Li2O (P42/mnm) by DFT-r2SCAN -> S_vib(50 K) 0.9 J/(mol K), S_vib(100 K) 5.7 J/(mol K), S_vib(200 K) 22.5 J/(mol K), S_vib(298 K) 40.5 J/(mol K), S_vib(600 K) 83.4 J/(mol K), S_vib(1000 K) 119.4 J/(mol K) [observed: Li2O (cubic, Fm-3m): standard entropy 37.6 J/(mol K) (298.15 K)]
silver tetrafluoroaurate (AgAuF4) (Fddd, orthorhombic) by DFT-r2SCAN -> S_vib(50 K) 32.4 J/(mol K), S_vib(100 K) 76.2 J/(mol K), S_vib(200 K) 144.6 J/(mol K), S_vib(298 K) 193.8 J/(mol K), S_vib(600 K) 290.4 J/(mol K), S_vib(1000 K) 365.4 J/(mol K)
AlFeGd3S7 (P63, hexagonal) by DFT-r2SCAN -> S_vib(50 K) 41 J/(mol K), S_vib(100 K) 122 J/(mol K), S_vib(200 K) 266 J/(mol K), S_vib(298 K) 371 J/(mol K), S_vib(600 K) 569 J/(mol K), S_vib(1000 K) 719 J/(mol K)
GaMnNbO6 (P42nm, tetragonal) by r²SCAN+U -> S_vib(50 K) 5.4 J/(mol K), S_vib(100 K) 27.0 J/(mol K), S_vib(200 K) 88.2 J/(mol K), S_vib(298 K) 145.8 J/(mol K), S_vib(600 K) 277.2 J/(mol K), S_vib(1000 K) 386.1 J/(mol K)